First-principles data

When InLiCs2Cl6 (R-3m) is calculated with r²SCAN, the unit cell volume (hexagonal axes) is 1692 Å³ and the number of atoms in the cell is 60.